Calculated properties

At the PET-OMAD-S (machine-learned potential) level, BeAg2PbS4 [No. 82] shows a volume of the conventional unit cell (16 atoms) of 339.7 Å³ and a volume per atom of 21.23 Å³. According to r²SCAN, Mg2Zn3S2Te3 [No. 160] has a volume of the conventional unit cell (hexagonal axes) of 794.1 Å³, a number of formula units Z of 3 and a volume per atom of 26.47 Å³.